We ran DFT (r2SCAN) on the tetragonal Ca1 La1(110) surface [P4/nmm] (7.9 Å slab) and found that its mean distance to the nearest neighbour is 3.641 Å, its distance between the film's outermost nuclei is 5.529 Å and its shortest distance between two atoms is 3.444 Å.

We ran DFT (r2SCAN) on cubic Al1 Au1 Hf1 [F-43m] (ε_biax = +1% in the (001) plane, all other strains zero) and found that its mean distance to the nearest neighbour is 2.719 Å, its shortest distance from Al to its first shell of neighbours is 2.719 Å and its longest distance from Al to its first shell of neighbours is 2.719 Å.

When monoclinic Co1 Ni8 Pt2 [C2/m] (ε_biax = +1% in the (010) plane, all other strains zero) is calculated with DFT (PBEsol), the mean distance to the nearest neighbour is 2.460 Å, the shortest distance from Co to its first shell of neighbours is 2.462 Å and the longest distance from Co to its first shell of neighbours is 2.515 Å.

We ran DFT (PBEsol) on the hexagonal Co1 Ir5(10-10) surface [P-62m] (4.0 Å slab) (remark: not the ground state) and found that its mean distance to the nearest neighbour is 2.445 Å, its distance between the film's outermost nuclei is 2.471 Å and its shortest distance between two atoms is 2.439 Å.

When tetragonal Au2 Cd2 La1 [I4/mmm] (lattice parameters set to LaAu2Zn2 values) is calculated with DFT (r2SCAN), the mean distance to the nearest neighbour is 2.756 Å and the mean distance from the Cd site to its 8 nearest neighbours is 2.821 Å.

We ran DFT (r2SCAN) on orthorhombic Cu1 Hg7 [Fmmm] (remark: doubtful: two programs disagree under PBEsol) and found that its mean distance to the nearest neighbour is 2.838 Å and its lattice constant a is 5.672 Å.

We ran DFT (PBEsol) on monoclinic Pb1 Se4 Sn2 Zn1 [C2/m] (lattice parameters set to PbCdSn2Se4 values) and found that its mean distance to the nearest neighbour is 2.734 Å and its mean distance from the Zn site to its 6 nearest neighbours is 2.745 Å.

When monoclinic Br4 In1 K1 Tl2 [P2/m] (ε_biax = -2.4% in the (100) plane, all other strains zero) is calculated with DFT (r2SCAN), the mean distance to the nearest neighbour is 3.254 Å, the shortest distance from Br to its first shell of neighbours is 3.234 Å and the longest distance from Br to its first shell of neighbours is 3.312 Å.

We ran HSE06+D3 on a two-dimensional crystal of trigonal In1 Si1 Te3 [P-31m] (2 ML) and found that its mean distance to the nearest neighbour is 2.561 Å, its height between the outermost atoms is 11.05 Å and its mean spacing of the layers is 7.273 Å.